Simulation summary

Within r2SCAN+rVV10, triclinic C12H36Cl12O6S6Tc3 in P-1, No. 2 is found to have a first-shell Cl bond distance (max.) of 3.057 angstrom.